Computed values

compound  symmetry  functional  unit cell volume (Z = 2) [Å³]  volume per atom [Å³]
tetragonal Cl<sub>2</sub>MgNa<sub>4</sub>Te<sub>2</sub>  I4/mmm, tetragonal  PET-OMat-S+D3(BJ) (machine-learned potential)  444.8  24.71